According to HSE06 + spin-orbit coupling, p-type conduction in Ba3Rh(CN)3 [No. 176] has a thermoelectric power (TEP) at 600 K with doping of 1e+18 per cubic centimetre of 731 μV K⁻¹, a thermoelectric power (TEP) at 600 K with doping of 1e+19 per cubic centimetre of 534 μV K⁻¹, a thermoelectric power (TEP) at 600 K with doping of 1e+20 per cubic centimetre of 335 μV K⁻¹ and a thermoelectric power (TEP) at 600 K with doping of 1e+21 per cubic centimetre of 133 μV K⁻¹.

According to r2SCAN, LiAlTe2O8 [No. 12] has a frequency of the lowest Γ-point optical mode (negative values denote imaginary frequencies) of 96.64 1/cm, an average ε_∞ of 3.376 and an orientationally averaged refractive index in the long-wavelength limit of 1.837.

At the r2SCAN level, PdAs [No. 194] shows an ε_1 at 633 nm of -15 and a dielectric loss factor ε″ at 633 nm wavelength of 13.

At the r2SCAN level, the (10-13) surface of VTc6Ge [P-6m2] shows a surface formation energy of 2.32 J/m^2.

According to MACE-MPA-0 (machine-learned potential), NiCuAl [No. 74] has a frequency of the lowest Γ-point optical mode (negative values denote imaginary frequencies) of -102.3 1/cm.

According to r2SCAN, gamma′-Cu3Al has a mean linear thermal expansivity at 1000 K of 15.6 ppm/K.

According to r2SCAN, RhGeO4 [No. 65] (under uniaxial strain of +2% in the [010] direction, other dimensions fixed) has a calculated bandgap of 0.00 eV.

According to HSE06 + spin-orbit coupling, p-type conduction in Sr(BF4)2 (strontium tetrafluoroborate) [No. 164] (remark: The holes are so heavy that they may hop rather than move in bands, which the calculation assumes) has a (PF/τ)_max (300 K) of 12 ×10¹⁰ W/(m K² s), a (PF/τ)_max (600 K) of 15 ×10¹⁰ W/(m K² s) and a (PF/τ)_max (900 K) of 14 ×10¹⁰ W/(m K² s).